DFT results

PtTiS<sub>4</sub> [C2/m, monoclinic]; r2SCAN+rVV10; hole density-of-states effective mass: 2.0 m0; VB effective density of states at 300 K: 6.9e+19 cm^-3; energy separation ΔE to the next valence band: 0.17 eV
MnCoPtZn [F-43m, cubic]; DFT-r2SCAN; spectral reflectance R(λ) at 450 nm: 54 %; spectral reflectance R(λ) at 550 nm: 52 %; spectral reflectance R(λ) at 633 nm: 53 %; spectral reflectance R(λ) at 650 nm: 52 %
pyrite-type zinc diselenide; DFT-r2SCAN; bulk modulus: 66 GPa
Al<sub>7</sub>BN<sub>8</sub> [Cm, monoclinic], arsenic in an interstitial position (As<sub>i</sub>); DD-RSH-CAM; (+/0) charge transition level above the VBM: 3.36 eV; (+/0) charge transition level below the CBM: 2.60 eV
KY2F7 [Cmmm], on the lattice of KSc2F7; DFT-PBEsol; lowest zone-centre optic mode frequency (negative when imaginary): -171.9 cm^-1; average electronic part of the relative permittivity: 2.336; long-wavelength refractive index n<sub>∞</sub> averaged over polarisation directions: 1.528
CaGe<sub>3</sub>S<sub>4</sub> [Pm, monoclinic]; r2SCAN + SOC; energy separation of the spin-split valence bands: 4 meV; magnitude of the conduction-band spin splitting: 6 meV; coefficient α of the linear-in-k spin splitting in the conduction band: 0.26 eV Å
Ni<sub>2</sub>FeTaO<sub>6</sub> [R3, rhombohedral]; r2SCAN+U and HSE06; piezoelectric stress coefficient e<sub>33</sub> maximized over crystal orientation: 1.74 C m⁻²; longitudinal d<sub>max</sub>: 9.9 pC/N; max. shear d coefficient: 20.3 pC/N; magnitude of the hydrostatic piezoelectric coefficient d<sub>h</sub>: 2.7 pC/N; highest longitudinal piezoelectric coefficient g: 52.1 mV m/N; highest thickness coupling coefficient k_t²: 5.6 %
ZnIn<sub>2</sub>Sn [P4/mmm, tetragonal]; DFT-r2SCAN; Sn 5s electron count per atom (filled states): 1.6; barycentre of the filled part of the Sn 5s band referenced to the Fermi energy: -6.44 eV; Sn 5p electron count per atom (filled states): 2.3; barycentre of the filled part of the Sn 5p band referenced to the Fermi energy: -3.23 eV
CuV<sub>2</sub>(NH<sub>3</sub>)<sub>2</sub>O<sub>6</sub> [P2/c, monoclinic]; r2SCAN+U; mean atomic spin moment of copper including its induced spin density: 1 Bohr magnetons
Co<sub>3</sub>Ga<sub>3</sub>Ge [R-3m, rhombohedral]; DFT-r2SCAN; spectral reflectance R(λ) at 450 nm: 32 %; spectral reflectance R(λ) at 550 nm: 47 %; spectral reflectance R(λ) at 633 nm: 53 %; spectral reflectance R(λ) at 650 nm: 53 %
RbZnBr3 [Cmc21]; r2SCAN+rVV10 shifted to the HSE06 gap; refractive index in the long-wavelength limit: 1.78; electronic dielectric constant: 3.16; real part of the complex refractive index at 589 nm: 1.81; static electronic birefringence: 0.048; optical birefringence at 589 nm: 0.053; Abbe number V<sub>d</sub>: 32
Nb2V4O9 [P3c1]; DFT-HSE06; calculated energy band gap: 1.0 eV
YCo2Si [Cmcm], (001) surface, ending in YCo2Si over YCo2Si; DFT-r2SCAN; shift of the outer Y atoms toward the vacuum, relative to the slab midplane: -0.07 Å; shift of the outer Si atoms toward the vacuum, relative to the slab midplane: 0.09 Å
Mg<sub>2</sub>Pt<sub>3</sub>In [P-3m1, trigonal]; DFT-r2SCAN; zz component of the Mg electric-field-gradient tensor in its principal axis system: 0.15 ×10²¹ V/m²; EFG asymmetry parameter η at the Mg site: 0.00; unsigned quadrupole coupling constant (QCC) of Mg: 0.716 MHz; highest NQR transition frequency for Mg: 0.215 MHz; zz component of the In electric-field-gradient tensor in its principal axis system: -1.81 ×10²¹ V/m²; EFG asymmetry parameter η at the In site: 0.00
Li4OsH6 [R-3c]; DFT-HSE06; calculated energy band gap: 4.0 eV
Ti<sub>4</sub>Zn [I4/mmm, tetragonal]; DFT-r2SCAN; a: 2.884 Å; lattice constant c: 19.92 Å; mass per unit volume: 5.151 g/cc; average nearest-neighbor distance: 2.823 Å; minimum first-shell coordination distance d<sub>min</sub> of Zn: 2.784 Å; longest Zn–neighbour distance in the first coordination sphere: 2.884 Å